RuZr₄ in I4/m was studied in r2SCAN, where its E_hull equals 22 meV/atom, its cohesive energy of the solid equals 6.08 eV atom⁻¹, its DOS(EF) equals 1.11 per eV per atom, its Sommerfeld constant without mass enhancement equals 13.10 mJ/(mol K²) and its crystallographic density Dx equals 7.47 g cm⁻³.